First-principles data

According to r2SCAN+rVV10, the rubidium actinium uranium telluride Rb2AcUTe4 (space group P2/m) has an other spins edge below the valence band top of 1.52 eV and an other spins edge above the conduction band bottom of 0.24 eV.

At the DFT-r2SCAN level, La6Ir2PtAu3 (space group C2/m) shows a nearest neighbours (La–Ir) of 2.90 Å, a nearest neighbours (La–Pt) of 2.98 Å and a nearest neighbours (La–Au) of 3.13 Å.

At the DFT-r2SCAN level, Cs2AuF6 (space group I4/mmm) shows an electron mass (in the ab plane) of 11 m_e and an electron mass (along c) of 6.0 m_e.

At the DFT-r2SCAN level, the magnesium aluminum selenide MgAl2Se4 (space group I-42m) shows a refractive indices for light polarised (across c) of 2.262 and a refractive indices for light polarised (along c) of 2.189.

According to r2SCAN with spin–orbit coupling, Li2C5O5·2H2O (space group C2/c) has a r2SCAN gap with the coupling of 1.88 eV.

According to DFT-r2SCAN, Sc4CuIn3 intermetallic (space group P4/mmm) has a colour CIELAB (L*) of 75, a colour CIELAB (a*) of -2, a colour CIELAB (b*) of 0.00 and a colour CIELAB (C*) of 2.

According to r2SCAN+U+rVV10, the thallium cobalt bromide Tl2CoBr4 (space group P21/m) has an electrons per atom (filled shells, Tl 6s) of 2.0, a band centre from the valence band top (filled shells, Tl 6s) of -3.45 eV, an electrons per atom (filled shells, Tl 6p) of 0.8, an electrons per atom (filled shells, Co 3d) of 7.3, a band centre from the valence band top (filled shells, Co 3d) of -3.30 eV and an electrons per atom (filled shells, Br 4p) of 5.4.

At the r2SCAN with spin–orbit coupling level, negative charge carriers (e⁻) in lanthanum copper tin selenide LaCuSnSe3 (space group P21/m) (remark: The undoped crystal's own electrons and holes change the coefficient by 10 μV/K or more up to 10¹⁸ per cm³ at 900 K, and the second set's often at heavier doping and lower temperature too. Those values hang on the gap, and on giving electrons and holes the same relaxation time. r2SCAN usually makes a gap too narrow) shows a Seebeck coefficient at 900 K (doping 1e+18 per cm³) of -626 μV/K, a Seebeck coefficient at 900 K (doping 1e+19 per cm³) of -443 μV/K, a Seebeck coefficient at 900 K (doping 1e+20 per cm³) of -250 μV/K and a Seebeck coefficient at 900 K (doping 1e+21 per cm³) of -89 μV/K.

According to DFT-r2SCAN, LaPdAuSn2 (space group I-4m2) has a volume of 23.8 Å³/atom.

At the DFT-r2SCAN level, the cobalt titanium sulfide CoTi2S4 (space group C2/m) shows a volume of 16.3 Å³/atom.

According to rigid-ion Morse (force field), the (110) surface of Ba2Zr3O8 (space group C2/m) (5.7 Å film) has a surface energy of 1.25 J/m2.

At the DFT-r2SCAN level, iridium-193 Mössbauer spectra of Mg3RhIr2Ga3 intermetallic (space group P-62m) shows an isomer shift against Ir metal (Ir) of 0.28 mm/s.